DFT results

With MACE-MPA-0+D3(BJ) (machine-learned potential), we obtain for layered lithium cobalt oxide a unit cell volume (hexagonal axes, Z = 3) of 99.19 Å³.
With r2SCAN, we obtain for the Y-Pd-Cu-Sn compound Y$_2$Pd$_3$CuSn$_4$ in P-4m2 a unit cell volume of 213.1 Å³, a number of formula units Z of 1 and a volume per atom of 21.31 Å³.
With r2SCAN+rVV10, we obtain for PNTe in P1 a volume of the unit cell (Z = 20) of 1289 Å³ and a volume per atom of 21.49 Å³.
Calculations on the Ir-Cu compound IrCu in P-6m2 with r2SCAN yield a conventional cell volume of 26.47 Å³ and a number of formula units Z of 1.
Calculations on SrCu2Sn2 in C2/m with r2SCAN yield a cell volume V (Z = 2) of 223.5 Å³ and a volume per atom of 22.35 Å³.
Calculations on In2AlNAs2 in Imm2 with r2SCAN yield a unit cell volume of 254.4 Å³ and a number of formula units Z of 2.
With PBEsol, we obtain for B2 nickel monoaluminide in Pm-3m a volume of the unit cell (2 atoms) of 23.46 Å³ and a volume per atom of 11.73 Å³.
With LDA, we obtain for the Na-Zn-Al compound NaZn$_2$Al$_2$ in I4/mmm a volume of the conventional unit cell (10 atoms) of 181.4 Å³.
With vdW-DF-C09, we obtain for zinc-blende ZnSe in F-43m a unit cell volume of 185.7 Å³ and a number of atoms in the cell of 8.
With OFR2, we obtain for the W-Ir-Pt compound W$_2$IrPt in Pmm2 a volume of the unit cell (Z = 1) of 59.72 Å³ and a volume per atom of 14.93 Å³.
With r2SCAN, we obtain for Sn5C in P-6m2 a volume of the conventional unit cell (Z = 2) of 342.7 Å³.
Calculations on MgAl$_2$Cl$_8$ (magnesium tetrachloroaluminate) in C2/c with r2SCAN+rVV10 yield a conventional cell volume of 1113 Å³ and a number of formula units Z of 4.
Calculations on the Mg-Ir-Pd compound Mg$_2$IrPd in Fm-3m with r2SCAN yield a unit cell volume of 241.3 Å³, a number of formula units Z of 4 and a volume per atom of 15.08 Å³.
With BLYP, we obtain for ZnCr2Se4 in Fd-3m a volume of the conventional unit cell (Z = 8) of 1260 Å³.
Calculations on the Ta-Rh compound Ta$_5$Rh in Cmmm with r2SCAN yield a volume of the conventional unit cell (60 atoms) of 1048 Å³ and a volume per atom of 17.47 Å³.
Calculations on Zn3WN4 in I-42m with PET-OMat-S (machine-learned potential) yield a cell volume of 201.0 Å³ and a number of formula units Z of 2.
With SevenNet-l3i5 (machine-learned potential), we obtain for the titanium tin oxide Ti$_3$SnO$_8$ in C2/m a cell volume (Z = 2) of 268.6 Å³.
With HSE06, we obtain for Lu$_4$SnN$_2$S in P-6m2 a cell volume (Z = 1) of 142.4 Å³.
Calculations on the aluminum tungsten oxide Al$_2$WO$_6$ in P4$_2$/mnm with HSE06 yield a unit cell volume of 172.4 Å³ and a number of atoms in the cell of 18.
Calculations on the aluminum indium phosphide AlInP$_2$ in P-4m2 with r2SCAN yield a unit cell volume (4 atoms) of 91.77 Å³.
Calculations on TaSi$_5$Ge$_6$ in P-4m2 with vdW-DF yield a unit cell volume of 288.3 Å³ and a number of atoms in the cell of 12.
With PBEsol, we obtain for the lanthanum cerium iridium selenide LaCe$_5$IrSe$_2$ in Amm2 a unit cell volume of 426.8 Å³, a number of atoms in the cell of 18 and a volume per atom of 23.71 Å³.
With GFN1-xTB (tight binding), we obtain for the gallium indium nitride Ga$_4$InN$_5$ in R-3m a unit cell volume (hexagonal axes) of 350.5 Å³ and a number of atoms in the cell of 30.
Calculations on SrI$_2$ (strontium iodide) in P4$_2$/nmc with r2SCAN yield a conventional cell volume (6 atoms) of 260.8 Å³.